crystal; space group; system; theory; remark; result
tetragonal Ca1 H4 Rb2; No. 139; mobile electrons; HSE06 with spin–orbit coupling; -; "S (600 K, doping 1e+18 cm⁻³) -667 μV K⁻¹; S (600 K, doping 1e+19 cm⁻³) -469 μV K⁻¹; S (600 K, doping 1e+20 cm⁻³) -271 μV K⁻¹; S (600 K, doping 1e+21 cm⁻³) -91 μV K⁻¹"
cubic Bi1 Pt4 Sr1; No. 216; -; DFT-r2SCAN; -; DOS at the Fermi level (SOC included) 0.57 per eV per atom
ZnSe1−xTex (x = 0.4375)/MgSe heterostructure, strained to InP (001); -; -; HSE06 with spin–orbit coupling; -; "CBO (MgSe − ZnSe0.5625Te0.4375) 0.215 eV; VBO (ZnSe0.5625Te0.4375 − MgSe) 1.424 eV; theoretical bandgap of ZnSe0.5625Te0.4375 1.885 eV; theoretical bandgap of MgSe 3.524 eV"
tetragonal Mn1 Rh1 Zr2; No. 123; -; DFT-r2SCAN; -; "shortest Zr–Rh distance 2.84 Å; shortest Zr–Mn distance 2.87 Å"
tetragonal Ag1 Cd1 Cu1 Se4 Sn1(001) slab; No. 82; terminated by a half-occupied layer of AgCd over 2 Se; r2SCAN+rVV10; -; electron work function 3.72 eV
cubic Al2 B1 Ir6; No. 225; -; DFT-r2SCAN; -; B_0 292 GPa
Mo2Zr2S5Te3; P3m1; on the lattice of Mo2W2S5Te3; DFT-HSE06; -; "DOS within ~0.4 eV of E_F 0.237 states/eV per atom; spin polarization near E_F 23.52 %; largest atomic spin magnetic moment 0.359 Bohr magnetons"
tetragonal Cs1 Na1 O1; No. 129; -; r2SCAN+rVV10; The free layer's ionisation energy lies outside the usual range, so it may be wrong; "exfoliation energy (E_exf) 17.6 meV/Å^2; exfoliation energy E_exf 45 meV per atom; IE (monolayer) 1.57 eV; E_vac − E_CBM (monolayer) 0.77 eV"
tetragonal In4 Ni15 Zr1; No. 123; -; DFT-r2SCAN; -; "μ_0M 0.15 T; degree of spin polarisation at the Fermi energy -69 %"
Ag2HgP8; P21/c; -; DFT-r2SCAN; -; "rigidity modulus 26 GPa; Young's modulus (Y) 68 GPa"
Fe6PtNi; P4/mmm; P4/mmm order with 33% unlike pairs; PBEsol+SOC; -; magnetic moment 2.10 Bohr magnetons per atom
P63/mmc Zr2InN(0001) on C2/m CuAl(11-2); -; -; r2SCAN+rVV10; -; "work of separation 3.67 J/m2; shortest nearest-neighbor distance across the interface 2.62 Å; contact potential difference Φ(Zr2InN) − Φ(CuAl) 0.18 eV"
Bi2TeO6(010) (Cmce) on a CaMnO3(010) (Pnma) substrate; -; -; r2SCAN+rVV10; -; "work of separation 2.29 J/m2; shortest nearest-neighbor distance across the interface 1.83 Å; interface dipole 0.21 eV"
a-Si36O48N16; -; -; r2SCAN+rVV10; "a learned potential made the glass; the cells have voids"; "vibrational specific heat (harmonic, T = 100 K) 0.228 kJ/(kg K); vibrational specific heat (harmonic, T = 150 K) 0.378 kJ/(kg K); vibrational specific heat (harmonic, T = 200 K) 0.510 kJ/(kg K); vibrational specific heat (harmonic, T = 250 K) 0.623 kJ/(kg K); vibrational specific heat (harmonic, T = 300 K) 0.719 kJ/(kg K); vibrational specific heat (harmonic, T = 400 K) 0.866 kJ/(kg K)"
orthorhombic Ca1 Ga1 In1 Pt1; No. 36; -; DFT-r2SCAN; -; "unsigned quadrupole coupling constant (QCC) of In 139 MHz; frequency of the uppermost In NQR line 23.1 MHz; electric field gradient (EFG) V_zz at gallium nuclei 6.49 ×10²¹ V/m²; electric field gradient asymmetry η at the gallium nucleus 0.07; unsigned quadrupole coupling constant (QCC) of Ga 26.8 MHz; frequency of the uppermost Ga NQR line 13.4 MHz"
hexagonal In3 La1 Pt2; No. 191; -; DFT-r2SCAN; -; "free-carrier plasma energy without interband screening 5.76 eV; smallest principal Drude plasma energy ħω_p 5.68 eV; lowest-energy plasmon 11.84 eV; −ε′/ε″ (633 nm) 0.33; solar-weighted absorptance of an optically thick sample 39 %; T_vis of a 10 nm film 38 %"
NaAsS2; P21/c; electrons; r2SCAN with spin–orbit coupling; -; maximum power factor divided by relaxation time at 300 K with a Seebeck coefficient magnitude of at least 100 μV/K 7.3 ×10¹⁰ W/(m K² s)
Al(111) (Fm-3m) on a PaIr3(111) (Pm-3m) substrate; -; -; r2SCAN+rVV10; -; "work of separation 4.13 J/m2; shortest nearest-neighbor distance across the interface 2.53 Å; contact potential difference Φ(Al) − Φ(PaIr3) -0.269 eV"
Y2I2Cl; C2/m; -; DFT-HSE06; -; "theoretical minimum vertical gap between the valence and conduction bands 1.15 eV; theoretical E_g^SOC 0.97 eV; theoretical E_g^dir (with SOC) 1.15 eV"
AuSbS3; P21/m; -; r2SCAN+rVV10; -; mean atomic volume 24.0 Å³ per atom
GdB2C2; P4/mbm; -; DFT-r2SCAN; -; "shortest B–C distance 1.52 Å; shortest Gd–C distance 2.71 Å"
(C4H10O2N)Cl·H2O; P1; -; r2SCAN+rVV10; -; "distance to the convex hull 123 meV per atom; cohesive energy per atom 4.07 eV/atom; density ρ 1.44 g/cm3"
Cu2Au3Sn; P1; -; PET-OMAD-S (machine-learned potential); doubtful: the cells may differ in a second way, such as a distortion that only some of them made, so their differences needn't come from the stated change; mean atomic volume 16.2 Å³ per atom
hexagonal As2 Ba2 Cu1 Ni1; No. 187; -; r2SCAN with spin–orbit coupling; -; "MCA constant 0.051 MJ/m³; magnetic anisotropy ΔE 0.046 meV per magnetic atom"
monoclinic As2 Te5; No. 12; mobile electrons; HSE06 with spin–orbit coupling; -; "S (600 K, doping 1e+18 cm⁻³) 10 μV K⁻¹; S (600 K, doping 1e+19 cm⁻³) -4 μV K⁻¹; S (600 K, doping 1e+20 cm⁻³) -98 μV K⁻¹; S (600 K, doping 1e+21 cm⁻³) -44 μV K⁻¹"
tetragonal B1 La1 Rh2 Ru1; No. 123; -; DFT-r2SCAN; -; B_0 180 GPa
Tl5Br4I; C2/m; -; PET-OMAD-S (machine-learned potential); -; B_0 20 GPa
KLiZnO2; C2/m; -; DFT-r2SCAN; -; "electron polaron coupling constant α 2.21; conduction-band polaron binding energy 118 meV; polaron effective mass m*_p (electron) 0.62 m_0; Fröhlich coupling constant α for holes 5.26; polaronic binding energy of a hole 295 meV; effective longitudinal optical phonon frequency 52 meV"
tetragonal Ag1 As1 In2 Se2; No. 119; -; DFT-PBEsol; -; lowest q = 0 optical phonon frequency ν_opt (minus sign if imaginary) 30.59 1/cm
MgLaGe2; P4/mmm; -; SCAN; -; mean atomic volume 22.6 Å³ per atom
rhombohedral C3 Hf2 Mo2; No. 166; spin-orbit: if heavy; the Boltzmann equation for a metal (r2SCAN, scaled by Ziman's formula, with PBEsol's spin-orbit correction); -; electrical resistivity due to phonon scattering at 77 K in the Ziman approximation, using r2SCAN with any correction for spin-orbit interaction 3.64 uOhm cm
Dy5Si3C; P63/mcm; -; DFT-r2SCAN; -; "electric field gradient (EFG) V_zz at silicon nuclei 3.96 ×10²¹ V/m²; electric field gradient asymmetry η at the silicon nucleus 0.22; electric field gradient (EFG) V_zz at carbon nuclei -1.20 ×10²¹ V/m²; electric field gradient asymmetry η at the carbon nucleus 0.00"